DFT results

nickel hydrazinium sulfate [P-1, No. 2], (010)-oriented surface, H termination above O by r2SCAN+U+rVV10 → sphere-integrated magnetisation of the outermost nickel atoms 1.71 Bohr magnetons
Rh2CoSn [I4/mmm, No. 139], (112)-oriented surface, Rh2CoSn termination above Rh2CoSn by DFT-r2SCAN → sphere-integrated magnetisation of the outermost cobalt atoms 2.19 Bohr magnetons, sphere-integrated magnetisation of the outermost rhodium atoms 0.37 Bohr magnetons
Fe5Si3 [P6_3/mcm, No. 193], (0001)-oriented surface, a half-occupied layer of Fe termination above Fe3Si3 by DFT-r2SCAN → sphere-integrated magnetisation of the outermost iron atoms 2.52 Bohr magnetons
LiCoF4 [P2_1/c, No. 14], (001)-oriented surface, F termination above F and LiCo by r2SCAN+U → sphere-integrated magnetisation of the outermost cobalt atoms 3.00 Bohr magnetons
L12 Ni3Pt, (111)-oriented surface, Ni3Pt termination above Ni3Pt by DFT-r2SCAN → sphere-integrated magnetisation of the outermost platinum atoms 0.32 Bohr magnetons, sphere-integrated magnetisation of the outermost nickel atoms 0.97 Bohr magnetons
Ni2FeO2(BO3) ludwigite, (201)-oriented surface, a half-occupied layer of Ni termination above 5 O by r2SCAN+U → sphere-integrated magnetisation of the outermost nickel atoms 1.52 Bohr magnetons, sphere-integrated magnetisation of the outermost iron atoms 3.79 Bohr magnetons
Pd2MnSn [Fm-3m, No. 225], (100)-oriented surface, a half-occupied layer of Pd termination above MnSn by DFT-r2SCAN → sphere-integrated magnetisation of the outermost manganese atoms 4.25 Bohr magnetons
β-manganese dioxide [P4_2/mnm, No. 136], (100)-oriented surface, O termination above Mn by r2SCAN+U → sphere-integrated magnetisation of the outermost manganese atoms 2.55 Bohr magnetons
MnGeO4 [Cmmm, No. 65], (010)-oriented surface, O termination above MnGeO2 by r2SCAN+U → sphere-integrated magnetisation of the outermost manganese atoms 2.54 Bohr magnetons
nickel orthoborate kotoite, (001)-oriented surface, Ni termination above 2 O by r2SCAN+U → sphere-integrated magnetisation of the outermost nickel atoms 1.63 Bohr magnetons
Mn2Ga5 [P4/mbm, No. 127], (310)-oriented surface, Ga termination above Mn by DFT-r2SCAN → sphere-integrated magnetisation of the outermost manganese atoms 3.72 Bohr magnetons
NbFe6Al5 [Immm, No. 71], (100)-oriented surface, NbFe6Al5 termination above NbFe6Al5 by DFT-r2SCAN → sphere-integrated magnetisation of the outermost iron atoms 2.68 Bohr magnetons